Calculated properties

## LiAg2PSe4 (No. 82)
DFT-r2SCAN results
mean Bader basin volume (Li): 3.8 Å³
mean Bader basin volume (Ag): 23.9 Å³
mean Bader basin volume (P): 15.4 Å³
mean Bader basin volume (Se): 31.7 Å³

## Y2FeIr4B4 (No. 69)
DFT-r2SCAN results
mean Bader basin volume (Y): 13.8 Å³
mean Bader basin volume (Fe): 11.9 Å³
mean Bader basin volume (Ir): 18.0 Å³
mean Bader basin volume (B): 8.3 Å³

## Ni5AlSb (No. 123)
DFT-r2SCAN results
mean Bader basin volume (Ni): 13.0 Å³
mean Bader basin volume (Al): 5.0 Å³
mean Bader basin volume (Sb): 19.9 Å³

## Ca5Ag4Zn (No. 123)
DFT-r2SCAN results
mean Bader basin volume (Ca): 15.2 Å³
mean Bader basin volume (Ag): 34.9 Å³
mean Bader basin volume (Zn): 33.3 Å³

## Ti3In3Al2 (P-62m)
DFT-r2SCAN results
mean Bader basin volume (Ti): 13.2 Å³
mean Bader basin volume (In): 23.9 Å³
mean Bader basin volume (Al): 18.7 Å³

## La2IrPd3Sb4 (P-4m2)
DFT-r2SCAN results
mean Bader basin volume (La): 23.2 Å³
mean Bader basin volume (Ir): 24.1 Å³
mean Bader basin volume (Pd): 20.9 Å³
mean Bader basin volume (Sb): 23.5 Å³

## LaPd5Ga2 (No. 71)
DFT-r2SCAN results
mean Bader basin volume (La): 21.8 Å³
mean Bader basin volume (Pd): 18.7 Å³
mean Bader basin volume (Ga): 13.2 Å³

## LuInF6 (No. 225)
DFT-r2SCAN results
mean Bader basin volume (Lu): 11.9 Å³
mean Bader basin volume (In): 11.1 Å³
mean Bader basin volume (F): 17.3 Å³